{"compound": "cubic SnAu4Al3", "space_group": "#229", "method": "PET-OMat-S (machine-learned potential)", "conventional cell volume (16 atoms) [Å³]": 292.9, "volume per atom [Å³]": 18.30}
{"compound": "Au5PdSn2", "space_group": "Pmm2", "method": "LDA", "unit cell volume [Å³]": 142.0, "number of formula units Z": 1, "volume per atom [Å³]": 17.75}
{"compound": "tetragonal Cu2LaPS2", "space_group": "#139", "method": "MACE-MPA-0 (machine-learned potential)", "unit cell volume [Å³]": 274.5, "number of formula units Z": 2}
{"compound": "orthorhombic ZnCdGeS4", "space_group": "#74", "method": "PBEsol+D3", "unit cell volume (Z = 4) [Å³]": 547.4}
{"compound": "orthorhombic CuSe2NbO7", "space_group": "#63", "method": "PBE+D3(BJ)", "conventional cell volume [Å³]": 592.1, "number of atoms in the cell": 44, "volume per atom [Å³]": 13.46}
{"compound": "YPd2Al3", "space_group": "P6/mmm", "method": "GGA-PBEsol", "cell volume V [Å³]": 103.2, "number of atoms in the cell": 6, "volume per atom [Å³]": 17.19}
{"compound": "ZrTi2VSi8", "space_group": "Pmm2", "method": "MACE-MPA-0 (machine-learned potential)", "volume of the unit cell [Å³]": 174.1, "number of formula units Z": 1}
{"compound": "tetragonal Zn2TaTi", "space_group": "#99", "method": "r²SCAN", "cell volume (4 atoms) [Å³]": 62.80}
{"compound": "tetragonal Ga2Ni2Ba", "space_group": "#139", "method": "r²SCAN", "conventional cell volume (10 atoms) [Å³]": 194.6}
{"compound": "monoclinic BiAg5O4", "space_group": "#14", "method": "HSE06", "volume of the conventional unit cell [Å³]": 682.0, "number of formula units Z": 4}
{"compound": "orthorhombic LiO3", "space_group": "#44", "method": "r²SCAN+rVV10", "unit cell volume [Å³]": 72.80, "number of formula units Z": 2}
{"compound": "cubic BiIr4Hf4Sb3", "space_group": "#215", "method": "r²SCANh", "cell volume [Å³]": 250.4, "number of formula units Z": 1, "volume per atom [Å³]": 20.87}